PET-OMat-S (machine-learned potential) run on cubic TiCoCuZn (space group F-43m, #216) finished: unit cell volume = 206.9 Å³, number of formula units Z = 4
r²SCAN run on monoclinic CsKSn2 (space group C2/c, #15) finished: unit cell volume (32 atoms) = 1455 Å³
r²SCAN run on tetragonal RhPt6Al (space group P4/mmm, #123) finished: unit cell volume (8 atoms) = 119.2 Å³
r²SCAN run on orthorhombic Zr4TiAl3 (space group Fmmm, #69) finished: unit cell volume = 628.9 Å³, number of formula units Z = 4